Formula & Space group & Method & Formation energy from the elements [eV/atom] & experiment \\
\hline
FeAgO$_2$ & I$\bar{4}$m2 & r2SCAN+U & -1.05 & - \\
In$_2$CuIr & P4/mmm & GGA-PBEsol & 0.04 & - \\
ordered K$_{0.5}$Na$_{0.5}$InTe$_2$ & I422 & r2SCAN+rVV10 & -0.80 & - \\
β-TiCl$_3$ & P6$_3$/mcm & HSE06+D3 & -1.90 & TiCl3 (phase not stated): formation enthalpy = -172.3 kcal/mol (298 K, reduction equilibria) \\